{"compound": "PdCoSi", "space_group": "F-43m", "method": "LDA (VWN)", "density of states within about 0.2 eV of the Fermi level [states/eV per atom]": 0.636, "mean Fermi velocity [10⁵ m/s]": 4.323}
{"compound": "MoBi6O12", "space_group": "R-3", "method": "r²SCAN + spin-orbit coupling", "undoped Seebeck coefficient (a, 900 K) [μV/K]": 269, "undoped Seebeck coefficient (c, 900 K) [μV/K]": -358}
{"compound": "chalcopyrite copper aluminum selenide", "method": "r²SCAN + spin-orbit coupling", "undoped Seebeck coefficient (900 K) [μV/K]": -665}
{"compound": "Pd2BaSb2", "space_group": "I4/mmm", "method": "r²SCAN+rVV10", "volume [Å³ per atom]": 24.6}
{"compound": "SrCaCrP2O8", "space_group": "P-1", "method": "r²SCAN+U", "energy of formation [eV per atom]": -2.92}
{"compound": "calcioaravaipaite (AlPbCa2F9)", "system": "calculated at 300 K", "method": "r²SCAN+rVV10", "frequency below which heat is carried (50%) [cm-1]": 54, "frequency below which heat is carried (90%) [cm-1]": 306}
{"compound": "Hf6C5", "space_group": "C2/m", "method": "r2SCAN meta-GGA", "permittivity at 633 nm (ε1)": 7.4, "permittivity at 633 nm (ε2)": 14}
{"compound": "Ba3Sc2PuO9", "space_group": "P-3m1", "method": "r²SCAN+U", "magnetisation [T]": 0.11}
{"compound": "ordered Hf0.5Zr2.5Al", "space_group": "Pbam", "method": "r2SCAN meta-GGA", "states at the Fermi level [per eV per atom]": 0.70}
{"compound": "PdMn2O6", "space_group": "P-31m", "method": "r²SCAN+U+rVV10", "rms displacement along one axis at 298 K (Mn) [Å]": 0.068, "rms displacement along one axis at 298 K (Pd) [Å]": 0.064, "rms displacement along one axis at 298 K (O) [Å]": 0.077}
{"compound": "Cd2Be2SeS3", "space_group": "Pm", "method": "DFT (PBEsol)", "bulk modulus [GPa]": 70}
{"compound": "CuCa2F6", "space_group": "P4_2/mnm", "method": "r²SCAN+U", "energy above hull [meV/atom]": 95, "density [g/cm³]": 3.36}
{"compound": "ZnScY2O", "space_group": "P4/mmm", "method": "r2SCAN meta-GGA", "absorption of a small sphere in water (400 to 700 nm) [μm²/μm³]": 20, "absorption of a small sphere in water (700 to 1350 nm) [μm²/μm³]": 4.4}
{"compound": "RbBeCmF6", "space_group": "P2_1/m", "method": "r2SCAN meta-GGA", "field gradient Vzz (Rb) [×10²¹ V/m²]": 1.53, "field gradient's asymmetry (Rb)": 0.44, "quadrupole coupling size (Rb) [MHz]": 4.95, "highest NQR line (Rb) [MHz]": 2.55, "field gradient Vzz (Be) [×10²¹ V/m²]": -0.059, "field gradient's asymmetry (Be)": 0.90}
{"compound": "YSr2KBr8", "space_group": "P2/m", "method": "r²SCAN+rVV10", "electron mass (at 18° from [101]) [m_e]": 3.6, "electron mass (at 21° from [10−1]) [m_e]": 8.0, "electron mass (along b) [m_e]": 26}
{"compound": "LaSi2", "space_group": "P6/mmm", "method": "r2SCAN meta-GGA", "remark": "the crystal is unstable", "energy given off on taking up solid Al [eV per Al atom]": 0.24}
{"compound": "GaAu", "space_group": "Pnma", "method": "r2SCAN meta-GGA", "mean Bader basin volume (Au) [Å³]": 21.6, "mean Bader basin volume (Ga) [Å³]": 13.9}
{"compound": "WFe4Ir", "space_group": "F-43m", "system": "193Ir Mössbauer spectrum", "method": "r2SCAN meta-GGA", "isomer shift against Ir metal (Ir) [mm/s]": 0.20, "quadrupole splitting (Ir) [mm/s]": 0.00}
{"compound": "Ni4W", "space_group": "I4/mmm", "method": "LAK", "net moment [μB per atom]": 0.58}
{"compound": "IrCsPoO6", "space_group": "Imma", "method": "r2SCAN meta-GGA", "net moment [μB per atom]": 0.00}
{"compound": "Cd3Mg3S4Se2", "space_group": "P3m1", "method": "HSE06 hybrid DFT", "calculated band gap [eV]": 2.36}
{"compound": "CsTl3Cl6", "space_group": "P21/c", "method": "r²SCAN+rVV10", "calculated least direct gap with spin-orbit coupling [eV]": 2.44}
{"compound": "A15 AuV3", "method": "DFT (PBEsol)", "energy of formation [eV per atom]": -0.09}
{"compound": "Ti2MnMg2S6", "space_group": "C2/m", "method": "r2SCAN meta-GGA", "shear modulus [GPa]": 45.0, "Young's modulus [GPa]": 112, "Poisson ratio": 0.24, "density [g/cm³]": 3.26, "hydrostatic bulk modulus [GPa]": 72.3}